DFT results

Task: estimate the r2SCAN+rVV10 result for CoNi3NaO8 (P-3m1).
Answer: unit cell volume (26 atoms) 262.6 Å³

Q: What does PBEsol give for Sn2ZnO5 (Cmcm)?
A: The unit cell volume (32 atoms) is 430.4 Å³.

Task: estimate the HSE06 result for V16InMg3O36 (P1).
Answer: unit cell volume 656.9 Å³, number of atoms in the cell 56 and volume per atom 11.73 Å³

Q: What does CHGNet 0.3.0 (machine-learned potential) give for CoGe2 (Cmce)?
A: The unit cell volume (Z = 8) is 353.2 Å³.

Task: estimate the LDA result for half-Heusler FeNiSb (remark: not the ground state).
Answer: unit cell volume 187.5 Å³ and number of atoms in the cell 12

Task: estimate the r2SCAN+rVV10 result for InLa9Te14 (P1).
Answer: unit cell volume (Z = 1) 877.7 Å³

Task: estimate the PET-MAD-S 1.6 (machine-learned potential) result for Ga2Ca3Sr (P4mm).
Answer: unit cell volume 191.7 Å³, number of formula units Z 1 and volume per atom 31.95 Å³

Q: What does r2SCAN give for Bi2K (Fd-3m)?
A: The unit cell volume (Z = 8) is 868.5 Å³.

Q: What does r2SCAN give for InGaAsSb (Pmm2)?
A: The unit cell volume is 229.4 Å³ and the number of formula units Z is 2.

Task: estimate the r2SCAN result for ScHfNi (Pnma).
Answer: unit cell volume 221.7 Å³ and number of atoms in the cell 12

Q: What does SevenNet-l3i5 (machine-learned potential) give for Fe2Cs2I5Br (Cm)?
A: The unit cell volume (20 atoms) is 974.6 Å³.

Q: What does HSE06 give for LaAg4Ga2 (I4/mmm)?
A: The unit cell volume (14 atoms) is 276.2 Å³ and the volume per atom is 19.73 Å³.